DFT results

Crystal	Space group	Functional	Remark	Cell volume [Å³]	Number of atoms in the cell	Volume per atom [Å³]
NaGaSnO4	I-4, No. 82	LDA	doubtful: it relaxed to a cell whose proportions differ from the given one's by over 8%	210.0	14	15.00